First-principles data

| Crystal | Space group | System | Theory | Remark | Result |
|---|---|---|---|---|---|
| DyBi2O4I | P4/mmm | Sn on Bi's site | r2SCAN with HSE06 band edges | 4f levels left out | E(+1/0) - E_VBM 0.86 eV; E_CBM - E(+1/0) 1.31 eV; E(0/-1) - E_VBM 1.25 eV; E_CBM - E(0/-1) 0.92 eV |
| sanbornite (barium disilicate) | - | potassium at the barium position (K_{Ba}) | r2SCAN with HSE06 band edges | further charges may be stable | E(0/-1) - E_VBM 1.82 eV; E_CBM - E(0/-1) 4.78 eV |
| CuPt₂S₄ | P2/m, no. 10 | chlorine at the sulfur position (Cl_{S}), site 2m at 0.25 0 0.76 | HSE06 | - | E(+1/0) - E_VBM 0.82 eV; E_CBM - E(+1/0) 0.08 eV |
| rock-salt YN | Fm-3m | N vacancy | DD-RSH-CAM | - | E(+3/+2) - E_VBM 0.20 eV; E_CBM - E(+3/+2) 0.89 eV |